| compound | space group | theory | volume of the conventional unit cell [Å³] | number of atoms in the cell | volume per atom [Å³] |
|---|---|---|---|---|---|
| monoclinic CaCrF5 | C2/c, no. 15 | r2SCAN+U | 395.9 | 28 | 14.14 |